Simulation summary

When monoclinic GeRbSe<sub>3</sub>Y (space group P2<sub>1</sub>/m) is calculated with r2SCAN+rVV10, the E<sub>form</sub> is -1.43 eV per atom. We ran learned potential, on a structure that it relaxed and DFT didn't on the (111) surface of MgIrAl2 (space group Fm-3m) and found that its ML-potential ΔE<sub>ads</sub>(CO) on the ML-relaxed, not DFT-relaxed, structure is -0.53 eV. We ran r2SCAN with HSE06 band edges on B<sub>Si</sub> in 6H-CSi (site 2b at 1/3 2/3 0.17, in the growth that favours it most) (remark: further charges may be stable) and found that its defect formation energy ΔH<sub>D</sub>,q (q = 0, E<sub>F</sub> = E<sub>V</sub>) is 2.56 eV and its defect formation energy ΔH<sub>D</sub>,q (q = -1, E<sub>F</sub> = E<sub>V</sub>) is 2.98 eV. We ran r2SCAN on YC2 on CdSe(10-10) and found that its interfacial energy is 0.16 J/m^2. When CuSn(BO3)2 (space group P-1) is calculated with HSE06, the largest absolute integrated magnetization in any Cu atomic sphere is 0.80 μB. When orthorhombic Ag<sub>7</sub>Al<sub>2</sub>Zn<sub>2</sub> (space group Imm2) is calculated with r2SCAN, the maximum ρλ over the transport axes is 13.3 ×10⁻¹⁶ Ω m². We ran r2SCAN on tetragonal NiPt<sub>6</sub>Sc (space group P4/mmm) and found that its bulk elastic modulus is 226 GPa. We ran r2SCAN on monoclinic BiCo<sub>2</sub>SbTi<sub>2</sub> (space group Pm) and found that its cell volume per atom is 17.3 Å^3/atom. We ran PET-MAD-S 1.6 (machine-learned potential) on hexagonal C<sub>2</sub>SnV<sub>4</sub>Zn (space group P-6m2) and found that its min. optical phonon freq. at Γ (imag. as negative) is 88.27 cm⁻¹. We ran r2SCAN on Ho2Al2Ge3 (space group C2/m) and found that its G is 37 GPa and its elastic modulus (E) is 96 GPa. When C17H14N2O (space group P-1) is calculated with r2SCAN+SOC, the valence-band spin-splitting energy is 0.00 meV, the α (VB spin splitting) is 0.00 eV Å, the energy separation of the spin-split conduction bands is 0.00 meV and the conduction band spin splitting parameter α<sub>c</sub> is 0.00 eV Å. When trigonal Ba<sub>3</sub>CaNb<sub>2</sub>O<sub>9</sub> (space group P-3m1) is calculated with r2SCAN, the energy above the convex hull is 0.0 meV atom⁻¹, the E<sub>coh</sub> per atom is 6.36 eV per atom and the crystal density is 5.87 g/cm3. When a (001)-oriented monoclinic CoNaNi<sub>2</sub>O<sub>6</sub> surface (space group Cm) (no spin) is calculated with r2SCAN+U+rVV10 (remark: may be polar), the surface energy per unit area is 1.12 J/m^2. We ran r2SCAN on Fe2RuGa (space group P4/mmm) and found that its L* value is 82, its CIELAB a* is -1, its b* is 6 and its CIE 1976 a,b chroma is 7. We ran r2SCAN+U+rVV10 on CuIBr (space group P21/c) and found that its maximum ρλ over the transport axes is 300 ×10⁻¹⁶ Ω m². We ran PBEsol on orthorhombic AlCuTi (space group Imma) (remark: without LO-TO splitting) and found that its top zone-centre optical mode is 499 cm⁻¹. We ran r2SCAN on tetragonal AcO<sub>2</sub>SeY (space group P4mm) and found that its rms atomic displacement of yttrium per Cartesian direction at 298 K is 0.078 Å, its rms atomic displacement of actinium per Cartesian direction at 298 K is 0.080 Å, its rms atomic displacement of oxygen per Cartesian direction at 298 K is 0.090 Å and its rms atomic displacement of selenium per Cartesian direction at 298 K is 0.099 Å. We ran r2SCAN+rVV10 on a learned potential's paths on Cu migration by the interstitial mechanism in BaDyCuTe3 (space group Cmcm) (charge: 1, path: the easiest that leads in all three directions) and found that its migration barrier E<sub>m</sub> for 3D percolation is 1.36 eV. We ran r2SCAN on orthorhombic FeMnP<sub>2</sub> (space group Pmc2<sub>1</sub>) and found that its theoretical bandgap energy is 0.00 eV. We ran r2SCAN on a neutral Ga vacancy in B2 NiGa (space group Pm-3m) (Ga-rich) (remark: ends as Ni on Ga's site beside a vacancy of Ni) and found that its unrelaxed defect formation energy is 1.54 eV and its change in total magnetization is 0.0 μB. We ran r2SCAN on the (110) surface of Ag2HgTeBr2 (space group Cmc21) and found that its surface energy per unit area is 0.12 J/m^2. When an excess electron self-trapped as a small polaron in rhombohedral ILi<sub>2</sub>O<sub>6</sub>Sc (space group R3) is calculated with r2SCAN, the trapping energy E<sub>trap</sub> is 0.88 eV, the energy level below the conduction band minimum is 2.23 eV, the energy cost of the lattice distortion is 1.35 eV and the hopping energy barrier E<sub>hop</sub> is 0.88 eV. When RbZn4P2As (space group P4/mmm) is calculated with MACE-MPA-0+D3(BJ) (machine-learned potential), the E<sub>form</sub> is -0.25 eV per atom. We ran r2SCAN on hexagonal BOs (space group P-6m2) and found that its E<sub>form</sub> is -0.26 eV per atom. When tetragonal Cu<sub>2</sub>Se<sub>4</sub>Si (space group I-42m) is calculated with HSE06, the DOS within ~0.2 eV of E<sub>F</sub> is 0.621 states/eV per atom. We ran r2SCAN on orthorhombic Ag<sub>14</sub>InZn (space group Amm2) and found that its PDOS(E<sub>F</sub>) of silver 4d orbitals per eV per atom of Ag is 0.045, its PDOS(E<sub>F</sub>) of zinc 3d orbitals per eV per atom of Zn is 0.006, its PDOS(E<sub>F</sub>) of indium 5s orbitals per eV per atom of In is 0.12 and its PDOS(E<sub>F</sub>) of indium 5p orbitals per eV per atom of In is 0.58. We ran HSE06 on monoclinic AgF<sub>6</sub>LiZn<sub>2</sub> (space group C2/c) and found that its theoretical bandgap energy is 3.99 eV. When rhombohedral Bi<sub>2</sub>K<sub>2</sub>Rb<sub>2</sub>Zn (space group R-3m) is calculated with r2SCAN+rVV10, the zz component of the Rb electric-field-gradient tensor in its principal axis system is 5.03 ×10²¹ V/m², the quadrupole asymmetry parameter for rubidium is 0.00, the magnitude of C<sub>Q</sub>(Rb) is 16.2 MHz, the Rb NQR frequency ν<sub>NQR</sub> (highest line) is 8.12 MHz, the zz component of the K electric-field-gradient tensor in its principal axis system is 0.52 ×10²¹ V/m² and the quadrupole asymmetry parameter for potassium is 0.00. When holes in SrAl2O4 (space group P21) is calculated with HSE06+SOC (remark: The holes are so heavy that they may hop rather than move in bands, which the calculation assumes), the Seebeck coefficient α for a doping density of 1e+18/cm³ at 600 K is 774 uV/K, the Seebeck coefficient α for a doping density of 1e+19/cm³ at 600 K is 576 uV/K, the Seebeck coefficient α for a doping density of 1e+20/cm³ at 600 K is 378 uV/K and the Seebeck coefficient α for a doping density of 1e+21/cm³ at 600 K is 187 uV/K. When La2MnSnO6 (space group R-3) is calculated with r2SCAN+U, the max. atomic-sphere spin moment m<sub>s</sub> is 4.21 μB. When triclinic Cu<sub>5</sub>Li<sub>2</sub>O<sub>14</sub>Si<sub>4</sub> (space group P-1) is calculated with r2SCAN+U, the Cu 3d PDOS per atom integrated over occupied states is 9.2, the Cu 3d-band center vs. VBM (occupied states) is -3.18 eV, the Si 3p PDOS per atom integrated over occupied states is 0.9, the Si 3p-band center vs. VBM (occupied states) is -4.60 eV, the O 2p PDOS per atom integrated over occupied states is 5.2 and the O 2p-band center vs. VBM (occupied states) is -3.03 eV. When monoclinic NaSn<sub>2</sub> (space group C2/m) is calculated with r2SCAN, the Sn 5s PDOS per atom integrated over occupied states is 1.5, the Sn 5s-band center vs. VBM (occupied states) is -7.16 eV, the Sn 5p PDOS per atom integrated over occupied states is 2.8 and the Sn 5p-band center vs. VBM (occupied states) is -2.46 eV.